Calculated properties

Task: estimate the PBEsol0 result for CuLa3Se7Sn (#173) (under biaxial strain of -1% in the (0001) plane).
Answer: calculated band gap 2.88 eV

Q: What does r2SCAN shifted to the HSE06 gap give for CdO6PtSr3 (#167)?
A: The RI (long-wavelength limit) is 2.08, the high-frequency dielectric constant ε∞ is 4.34, the RI at 589 nm is 2.14, the zero-frequency electronic birefringence Δn(0) is 0.097, the birefringence at 589 nm is 0.110 and the Abbe number Vd is 26.